Simulation summary

InF3 in R-3c by revPBE+D3 -> conventional cell volume (hexagonal axes, Z = 6) 366.7 Å³